Simulation summary

Fe2NiRu5 intermetallic (I4/mmm) was studied in PBEsol, where its density of states within about 0.2 eV of the Fermi level equals 1.227 states/eV per atom, its shear modulus (Hill average) equals 174.1 GPa, its Young's modulus (Hill average) equals 441.9 GPa, its elastic constant C11 equals 488.6 GPa, its elastic constant C12 equals 241.8 GPa and its elastic constant C13 equals 233.9 GPa. Within HISS, the (101) surface of YCu4Al2 intermetallic (I4/mmm) (7.9 Å film) (remark: doubtful) is found to have a density of states within about 0.2 eV of the Fermi level of 0.275 states/eV per atom. Within LDA, the hafnium tantalum carbide Hf3TaC4 (Cmmm) is found to have a density of states within about 0.2 eV of the Fermi level of 0.195 states/eV per atom. Sc3NiAl5 intermetallic (P-62m) was studied in r2SCAN, where its density of states within about 0.2 eV of the Fermi level equals 0.324 states/eV per atom. Within r2SCAN+SOC, the (110) surface of Ir2ZnGa intermetallic (P4/mmm) (6.4 Å film) is found to have a density of states within about 0.2 eV of the Fermi level of 0.674 states/eV per atom. Within r2SCAN, the (0001) surface of Cu (R-3m) (12.4 Å film) is found to have a density of states within about 0.2 eV of the Fermi level of 0.309 states/eV per atom. NpAsTe (P4/nmm) (+2% uniaxial strain along [001]) was studied in r2SCAN, where its density of states within about 0.2 eV of the Fermi level equals 1.374 states/eV per atom, its spin polarisation near the Fermi level equals 89.44 % and its largest spin moment on one atom equals 3.621 μB. L10 AuCu (P4/mmm) was studied in LDA, where its density of states within about 0.2 eV of the Fermi level equals 0.274 states/eV per atom. The (110) surface of Ag2Cu7 intermetallic (I4/mmm) (3.9 Å film) was studied in HSE06 (remark: doubtful), where its density of states within about 0.2 eV of the Fermi level equals 0.242 states/eV per atom. Within HSEsol, the hafnium zirconium tin arsenide HfZr3Sn2As2 (P3m1) is found to have a density of states within about 0.2 eV of the Fermi level of 0.530 states/eV per atom. Within r2SCAN+rVV10, MoVS3Se (Pm) is found to have a density of states within about 0.2 eV of the Fermi level of 0.470 states/eV per atom, a shear modulus (Hill average) of 31.55 GPa, a Young's modulus (Hill average) of 78.92 GPa and a Poisson's ratio (Hill average) of 0.251. Within SCAN, AgCu3Ga2 intermetallic (P3m1) (on the lattice of AgCu3Al2) is found to have a density of states within about 0.2 eV of the Fermi level of 0.286 states/eV per atom. W5Cu (Cmmm) (on the lattice of W5Ag) was studied in TPSS, where its density of states within about 0.2 eV of the Fermi level equals 0.833 states/eV per atom. Within vdW-DF2, oxygen (I4/mmm) is found to have a density of states within about 0.2 eV of the Fermi level of 0.485 states/eV per atom and a mean Fermi velocity of 4.624 10⁵ m/s. Within LDA, Ti4AuIn3 (P4/mmm) (on the lattice of Zr4AuIn3) is found to have a density of states within about 0.2 eV of the Fermi level of 1.120 states/eV per atom. Within HSE12, Sc3ZrO (Pm-3m) is found to have a density of states within about 0.2 eV of the Fermi level of 0.859 states/eV per atom. Pt3Cu4Al (R3m) was studied in vdW-DF3-opt1, where its density of states within about 0.2 eV of the Fermi level equals 0.506 states/eV per atom. ZrV2Mo3 intermetallic (Cmmm) was studied in optB86b-vdW, where its density of states within about 0.2 eV of the Fermi level equals 0.998 states/eV per atom. Ba2CuZn intermetallic (P63/mmc) was studied in r2SCAN, where its density of states within about 0.2 eV of the Fermi level equals 0.859 states/eV per atom. Fe7Al2 (P-3m1) was studied in r2SCAN-L, where its density of states within about 0.2 eV of the Fermi level equals 0.629 states/eV per atom, its spin polarisation near the Fermi level equals -23.70 % and its largest spin moment on one atom equals 2.425 μB. ordered Mg0.5Zn0.5Lu (P4/mmm) (on the lattice of MgLa2Zn) was studied in vdW-DF2, where its density of states within about 0.2 eV of the Fermi level equals 1.096 states/eV per atom and its mean Fermi velocity equals 3.075 10⁵ m/s. Within LDA, TaMoAu2 intermetallic (Pmmm) is found to have a density of states within about 0.2 eV of the Fermi level of 0.917 states/eV per atom and a mean Fermi velocity of 4.202 10⁵ m/s. Within GFN1-xTB (tight binding), GeSiC (Imm2) (-3% uniaxial strain along [100]) is found to have a density of states within about 0.2 eV of the Fermi level of 0.177 states/eV per atom, an energy relative to the unstrained cell of 8.051 meV/atom and a uniaxial stress, positive in tension of -4.140 GPa. The (001) surface of AuAg intermetallic (Imma) (14.2 Å film) was studied in MS-B86bl, where its density of states within about 0.2 eV of the Fermi level equals 0.293 states/eV per atom.